DFT results

- K3MoS3 (potassium molybdenum sulfide) in C2/m: r2SCAN+rVV10 E_form -1.18 eV atom⁻¹